CdNO3Br (Pc)
functional: HSE06+D3
unit cell volume: 205.0 Å³
number of formula units Z: 2
volume per atom: 17.08 Å³

Sc2S (P63/mmc)
functional: r2SCAN+rVV10
unit cell volume (6 atoms): 125.3 Å³

Hg2ScIn3Sn2S12 (C2/m)
functional: r2SCAN+rVV10
unit cell volume: 1880 Å³
number of formula units Z: 4

ZnCdGeO4 (Pmma)
functional: GGA-PBE
unit cell volume: 170.1 Å³
number of atoms in the cell: 14

Sr4Ir4TlCdSi2 (I4mm)
functional: r²SCAN
unit cell volume: 585.9 Å³
number of formula units Z: 2
volume per atom: 24.41 Å³

PbGeAs2 (I-42d)
functional: PET-MAD-S 1.6 (machine-learned potential)
remark: doubtful: it relaxed to a cell whose proportions differ from the given one's by over 8%
unit cell volume: 428.4 Å³
number of formula units Z: 4

AlW2RuN4 (P3m1)
functional: PET-OMat-S (machine-learned potential)
unit cell volume (8 atoms): 92.29 Å³

Ta5Al3C (P63/mcm)
functional: r²SCAN
unit cell volume: 277.4 Å³
number of formula units Z: 2

Cu3Sm3Sb4 (I-43d)
functional: r2SCAN+rVV10
unit cell volume: 888.8 Å³
number of atoms in the cell: 40
volume per atom: 22.22 Å³

In4Sc3Si2 (P-62m)
functional: LDA
unit cell volume: 177.8 Å³
number of formula units Z: 1

InScN2 (R-3m)
functional: optB88-vdW
unit cell volume (hexagonal axes): 146.4 Å³
number of formula units Z: 3

Ba4Ge2N4Br2ICl (P1)
functional: r²SCAN
unit cell volume: 408.0 Å³
number of formula units Z: 1
volume per atom: 29.14 Å³